r2SCAN meta-GGA predicts that a neutral Al monovacancy in Au2Al [Pnma] (Al-rich) has an E_form of 1.15 eV.
HSE06 hybrid DFT gives neutral antisite Ga on the In sublattice (next to 4 As) in In2Ga5As6Sb [R3m] (42-atom cell, from the pure elements) (remark: doubtful: it includes the strain energy of another functional's geometry) an E_form of -0.33 eV.
DFT (PBEsol) predicts that a neutral Zn vacancy (site 2 of 3) in ZrPt6Zn5 [C2/m] (36-atom cell, from the pure elements) (remark: doubtful) has an E_form of 1.39 eV.
DFT-LDA gives a neutral Li interstitial in Li2MgCdBi2 [P-4m2] (24-atom cell, from the pure elements) (remark: doubtful: it includes the strain energy of another functional's geometry) an E_form of -0.27 eV.
N12 gives neutral antisite Pd on the Mg sublattice in MgTi2Pd4Zn [R-3m] (32-atom cell, from the pure elements) (remark: doubtful: it includes the strain energy of another functional's geometry) an E_form of 0.25 eV.
HSE06+D3(BJ) gives a neutral Se vacancy (site 2 of 5) in Hf4TaSe10 [P-3m1] (45-atom cell, from the pure elements) (remark: doubtful: it includes the strain energy of another functional's geometry) an E_form of 4.51 eV.
HSE06 hybrid DFT predicts that a neutral Y monovacancy in Y2Pt3ZnGa4 [P-4m2] (30-atom cell, from the pure elements) (remark: doubtful: it includes the strain energy of another functional's geometry) has an E_form of 4.37 eV.
MS-PBEl gives a neutral Sn monovacancy (site 1 of 2) in Pb3Sn2HgTe6 [Pm] (24-atom cell, from the pure elements) (remark: doubtful: it includes the strain energy of another functional's geometry) an E_form of 0.88 eV.
TPSS gives a neutral Mo vacancy (6-fold site) in ZrMoCN [P3] (36-atom cell, from the pure elements) (remark: doubtful: it includes the strain energy of another functional's geometry) an E_form of 2.53 eV.
DFT (PBEsol) gives a neutral Te vacancy (site 1 of 6) in Cd3Hg2ZnTe6 [P1] (36-atom cell, from the pure elements) an E_form of 1.83 eV.
r2SCAN meta-GGA gives a neutral N monovacancy in Mn5ON4 [Immm] (site 4j at 0.5 0 0.3, N-rich) an E_form of 0.84 eV.
r2SCAN meta-GGA gives neutral antisite Ni on the Ru sublattice in RuNiCu2Al4 [Amm2] (32-atom cell, from the pure elements) an E_form of 0.55 eV.
r2SCAN meta-GGA predicts that a neutral Si monovacancy in MnP-type palladium monosilicide (Si-rich) has an E_form of 0.57 eV.
r2SCAN meta-GGA gives a neutral Pd monovacancy (site 1 of 4) in Ta2Pd9Au [P4/mmm] (24-atom cell, from the pure elements) (remark: doubtful) an E_form of 1.36 eV.
r²SCAN+D3(BJ) gives a neutral In monovacancy (next to 3 N) in In5N2PAs2 [Imm2] (30-atom cell, from the pure elements) an E_form of 4.61 eV.
r2SCAN meta-GGA gives a neutral O monovacancy in Sc4O [Cmce] (O-rich) an E_form of 6.38 eV.
r²SCAN+rVV10 gives a neutral Zn vacancy in CdZn3Te4 [P-43m] (Zn-rich) an E_form of 2.54 eV.
PET-OMat-S (machine-learned potential) gives a neutral Pt monovacancy in Zr6PtIn [Pm-3] (32-atom cell, from the pure elements) an E_form of 4.41 eV.
DFT (PBEsol) predicts that a neutral Sn vacancy (next to 4 Au and 2 Cu) in Au2Cu3InSn6 [Cm] (36-atom cell, from the pure elements) has an E_form of 1.28 eV.
BEEF-vdW predicts that neutral antisite In on the Sb sublattice (4-fold site) in Ca2Pd4InSb3 [P-4m2] (30-atom cell, from the pure elements) (remark: doubtful: it includes the strain energy of another functional's geometry) has an E_form of 0.01 eV.
DFT (PBEsol) gives a neutral O monovacancy in CaGd2O4 [Fd-3m] (28-atom cell, from the pure elements) an E_form of 6.47 eV.
r2SCAN meta-GGA gives a neutral As-on-Al antisite (site 7 of 7) in Al7P4As2Sb [R3m] (56-atom cell, from the pure elements) an E_form of 2.78 eV.
r2SCAN meta-GGA gives a neutral As vacancy in Mo2P3As [Cm] (36-atom cell, from the pure elements) an E_form of 2.82 eV.
r2SCAN meta-GGA gives a neutral N vacancy in Sm4N2S3 [C2/m] (N-rich) an E_form of 3.27 eV.